Calculated properties

tetragonal Pb2SnTiO6 (space group P4/mmm) by SevenNet-l3i5 (machine-learned potential) => unit cell volume (10 atoms) 132.9 Å³
RbAuS2 (space group P4/mbm) by DFT (PBEsol) => unit cell volume 208.2 Å³, number of formula units Z 2, volume per atom 26.03 Å³